According to PBE, rhombohedral PbLaSn$_2$O$_6$ (R32) has a cell volume (hexagonal axes) of 442.6 Å³ and a number of atoms in the cell of 30.